First-principles data

Within r²SCAN, Pd2AgZn in P4/mmm is found to have an energy above the convex hull of 0.0 meV atom⁻¹, a cohesive energy per atom of 3.52 eV per atom, a Fermi-level density of states of 0.23 per eV per atom, an unrenormalised electronic heat capacity coefficient of 2.16 mJ/(mol K²) and a volumetric mass density of 10.69 g/cm³.
hexagonal Mg<sub>2</sub>NiSn in P6<sub>3</sub>/mmc was studied in r²SCAN, where its energy above the convex hull equals 31 meV atom⁻¹, its cohesive energy per atom equals 3.05 eV per atom, its Fermi-level density of states equals 0.28 per eV per atom, its unrenormalised electronic heat capacity coefficient equals 2.60 mJ/(mol K²), its volumetric mass density equals 5.17 g/cm³ and its formation enthalpy with spin-orbit coupling equals -0.216 eV per atom.
orthorhombic AgTeS<sub>2</sub> in Pmn2<sub>1</sub> was studied in r2SCAN+rVV10, where its energy above the convex hull equals 54 meV atom⁻¹, its cohesive energy per atom equals 2.97 eV per atom, its Fermi-level density of states equals 0.17 per eV per atom, its unrenormalised electronic heat capacity coefficient equals 1.64 mJ/(mol K²), its volumetric mass density equals 5.19 g/cm³ and its formation enthalpy with spin-orbit coupling equals -0.010 eV per atom.
rhombohedral Zn<sub>3</sub>Al<sub>2</sub>S<sub>6</sub> in R3 was studied in r²SCAN, where its phonon contribution to the entropy (T = 50 K) equals 26 J/(mol K), its phonon contribution to the entropy (T = 100 K) equals 88 J/(mol K), its phonon contribution to the entropy (T = 200 K) equals 205 J/(mol K), its phonon contribution to the entropy (T = 298 K) equals 294 J/(mol K), its phonon contribution to the entropy (T = 600 K) equals 472 J/(mol K) and its phonon contribution to the entropy (T = 1000 K) equals 609 J/(mol K).
Within PBEsol+DMFT, SrOsFeSe6 in P-31m (remark: not the ground state) is found to have a Sommerfeld constant of 36.441 mJ/(mol K²).
Within r²SCAN, orthorhombic La<sub>4</sub>Ge<sub>2</sub>C in Cmce is found to have an energy above the convex hull of 91 meV atom⁻¹, a cohesive energy per atom of 5.10 eV per atom, a Fermi-level density of states of 0.08 per eV per atom, an unrenormalised electronic heat capacity coefficient of 1.26 mJ/(mol K²) and a volumetric mass density of 5.84 g/cm³.
Within r²SCAN, Ti4N in Pm-3m is found to have a lowest ω<sub>opt</sub>(Γ) (< 0 if imaginary) of 182.1 cm-1, a coefficient of linear expansion at 300 K averaged over the three principal axes of 5.711 10⁻⁶/K, a Grüneisen coefficient at a temperature of 300 K of 1.144, a constant-pressure heat capacity (Cp) at 300 K of 108.90 J/(mol K) and a S(298.15 K) of 116.60 J/(mol K).
Within r²SCAN, tetragonal HfZrCuIn in P4mm is found to have an energy above the convex hull of 103 meV atom⁻¹, a cohesive energy per atom of 4.80 eV per atom, a Fermi-level density of states of 0.63 per eV per atom, an unrenormalised electronic heat capacity coefficient of 5.92 mJ/(mol K²), a volumetric mass density of 9.69 g/cm³ and a formation enthalpy with spin-orbit coupling of -0.213 eV per atom.
Ba3Pt7Cu2 in R-3m was studied in r²SCAN, where its energy above the convex hull equals 9 meV atom⁻¹, its cohesive energy per atom equals 5.18 eV per atom, its Fermi-level density of states equals 0.38 per eV per atom, its unrenormalised electronic heat capacity coefficient equals 10.8 mJ/(mol K²), its volumetric mass density equals 13.39 g/cm³ and its formation enthalpy with spin-orbit coupling equals -0.667 eV per atom.
tetragonal Mg<sub>4</sub>PtCu in I422 was studied in r²SCAN, where its energy above the convex hull equals 23 meV atom⁻¹, its cohesive energy per atom equals 3.16 eV per atom, its Fermi-level density of states equals 0.36 per eV per atom, its unrenormalised electronic heat capacity coefficient equals 5.04 mJ/(mol K²), its volumetric mass density equals 5.42 g/cm³ and its formation enthalpy with spin-orbit coupling equals -0.418 eV per atom.
α-barium aluminum pentafluoride (BaAlF5) was studied in r²SCAN, where its C<sub>V</sub> at 50 K equals 29.4 J/(mol K), its C<sub>V</sub> at 100 K equals 67.9 J/(mol K), its C<sub>V</sub> at 200 K equals 117.6 J/(mol K), its C<sub>V</sub> at 298 K equals 142.1 J/(mol K), its C<sub>V</sub> at 600 K equals 165.2 J/(mol K) and its C<sub>V</sub> at 1000 K equals 170.8 J/(mol K).
Within r²SCAN, orthorhombic Ca<sub>2</sub>Co<sub>7</sub>P<sub>4</sub> in Pmn2<sub>1</sub> is found to have an energy above the convex hull of 45 meV atom⁻¹, a cohesive energy per atom of 4.52 eV per atom, a Fermi-level density of states of 0.51 per eV per atom, an unrenormalised electronic heat capacity coefficient of 15.6 mJ/(mol K²) and a volumetric mass density of 6.05 g/cm³.